Simulation summary

AgFe2Cl7 in C2/c
functional: r2SCAN+U+rVV10
conventional cell volume (40 atoms): 865.2 Å³

Ca7MgPd8Te8O48 in P-3
functional: r2SCANh
conventional cell volume: 907.2 Å³
number of atoms in the cell: 72

KAlTe2 in I4/mcm
functional: DFT (LDA)
conventional cell volume: 472.2 Å³
number of atoms in the cell: 16

orthorhombic Ga₂Ti in Cmmm
functional: DFT (PBEsol)
conventional cell volume: 183.2 Å³
number of atoms in the cell: 12

rock-salt BaO in Fm-3m
functional: r2SCAN+rVV10
conventional cell volume (Z = 4): 168.0 Å³
volume per atom: 21.00 Å³

orthorhombic InPt₂P in Pmn2₁
functional: DFT (PBEsol)
conventional cell volume: 134.5 Å³
number of atoms in the cell: 8

orthorhombic Pt₄Co₂Mn₃Fe in Amm2
functional: PET-OMat-S (machine-learned potential)
remark: not the ground state
conventional cell volume (20 atoms): 279.1 Å³

rhombohedral WTi₂B₆ in R3̄m
functional: HISS
conventional cell volume (hexagonal axes): 224.5 Å³
number of formula units Z: 3

akimotoite (MgSiO₃)
functional: DFT (r2SCAN)
conventional cell volume (hexagonal axes, Z = 6): 262.2 Å³
volume per atom: 8.740 Å³

tetragonal ordered Mg₀.₂Zn₀.₈Te in I4̄
functional: DFT (r2SCAN)
conventional cell volume (20 atoms): 591.5 Å³

monoclinic SnZnO₂ in C2/m
functional: DFT (r2SCAN)
conventional cell volume (Z = 8): 488.6 Å³

orthorhombic Mo₂W in Cmmm
functional: DFT (PBEsol)
conventional cell volume: 185.3 Å³
number of atoms in the cell: 12